When LaScHfO5 [P21/c, no. 14] is calculated with r2SCAN, the theoretical density is 7.42 g/cc and the cohesive energy per atom is 7.31 eV/atom.

When ZnLaCoAl2 [P4/mmm, no. 123] is calculated with LDA, the cell volume per atom is 18.2 A^3/atom.

We ran r²SCAN+rVV10 on K2MnHf3S8 [R3m, no. 160] and found that its average Bader volume per K atom is 22.5 Å³, its average Bader volume per Mn atom is 11.4 Å³, its average Bader volume per Hf atom is 12.1 Å³ and its average Bader volume per S atom is 30.7 Å³.

When SrAg2CuF6 [P21/c] is calculated with r2SCAN, the formation energy relative to the convex hull is 72 meV atom⁻¹, the cohesive energy per atom is 3.90 eV/atom and the theoretical density is 5.43 g/cc.

When ScAl3C3 [P63/mmc, no. 194] is calculated with r²SCAN with spin–orbit coupling (remark: The undoped crystal's own electrons and holes change the coefficient by 10 μV/K or more up to 10¹⁹ per cm³ at 600 K and up to 10²⁰ at 900 K, and the second set's often at heavier doping and lower temperature too. Those values, of which some even have their sign reversed, hang on the gap, and on giving electrons and holes the same relaxation time. r2SCAN usually makes a gap too narrow. HSE06 gives these bands a gap of 0.74 eV), the intrinsic Seebeck coefficient along the a axis at 300 K is -432 μV/K, the intrinsic Seebeck coefficient along the a axis at 600 K is -298 μV/K, the intrinsic Seebeck coefficient along the a axis at 900 K is -243 μV/K, the c-axis Seebeck coefficient αc (undoped, T = 300 K) is 418 μV/K, the c-axis Seebeck coefficient αc (undoped, T = 600 K) is 252 μV/K and the c-axis Seebeck coefficient αc (undoped, T = 900 K) is 191 μV/K.

We ran HSE06 on YMnAlO5(100) surface [Pbam, no. 55] (outermost layer 2 O, subsurface Y, from the bulk band edges) and found that its surface EA is 3.24 eV.

We ran r2SCAN on ErNiGe2 [Cmcm] and found that its single-crystal elastic constant C44 is 62.1 GPa, its single-crystal elastic constant C55 is 51.6 GPa and its single-crystal elastic constant C66 is 41.5 GPa.

When KNa2CrH6 [P21/c, no. 14] is calculated with r2SCAN, the magnetic moment at the Cr site is 2.10 Bohr magnetons.

When P21/m ZrTe3(001) on I-42m Cu2CdSnS4(001) is calculated with r²SCAN+rVV10, the minimum distance across the interface d_min is 2.78 Å and the interface dipole potential step ΔV is -0.17 eV.

We ran HSE06 on Ac2Lu2Te5S [Cm] (-2.4% biaxial strain in the (010) plane, other dimensions held) and found that its calculated minimum direct band gap is 1.228 eV, its total energy per atom referenced to zero strain is 14.89 meV atom⁻¹ and its average of the two in-plane principal stresses (tension taken as positive) is -3.190 GPa.

When ZrPdAuSn [F-43m] (on the lattice of ZrPdCuSn) is calculated with PBEsol (remark: without LO-TO splitting), the top zone-centre optical mode is 175 cm⁻¹.

When Ca3Co4As4 [I-43m, no. 217] is calculated with r2SCAN, the rigidity modulus is 53.8 GPa, the Young's modulus of elasticity is 136 GPa, the Poisson's ratio ν is 0.26, the theoretical density is 5.70 g/cc, the bulk modulus under hydrostatic loading is 94.8 GPa and the universal elastic anisotropy index is 0.07.

We ran r²SCAN with HSE06 band edges on Sn_In in InNbO4 [C2/m, no. 12] (Δμ at the growth limit of lowest defect ΔHf) (remark: further charges may be stable) and found that its midgap formation energy is -0.53 eV.

We ran r²SCAN with spin–orbit coupling on Fe2CoNiN [P4/mmm, no. 123] and found that its orbital moment of Co for c-axis magnetisation is 0.092 Bohr magnetons, its orbital moment of N for c-axis magnetisation is 0.003 Bohr magnetons and its orbital moment of Co for a-axis magnetisation is 0.084 Bohr magnetons.

When LaHfSbO6 [P21/c, no. 14] is calculated with r²SCAN+rVV10, the calculated direct gap Eg^dir is 3.40 eV.

When delafossite CuTaN2 is calculated with r2SCAN, the bulk-to-shear modulus ratio is 3.28, the longitudinal sound velocity is 5.81 km/s, the shear wave velocity is 2.71 km/s, the Debye sound velocity vD is 3.05 km/s, the Debye temperature θD is 393 K and the glass limit of κ_lat is 1.2 W/m·K.